Within DFT-r2SCAN, V5FeRu2 (space group I4/mmm) is found to have an E_above_hull of 65 meV/atom, a cohesive energy of 5.33 eV/atom, a D(E_F) of 0.78 per eV per atom, a γ_band of 14.80 mJ/(mol K²) and a ρ of 8.20 g/cm³.